Crystal & Theory & Unit cell volume [Å³] & Number of formula units Z \\
\hline
beta-MgPd$_3$ & DFT (PBEsol) & 59.70 & 1 \\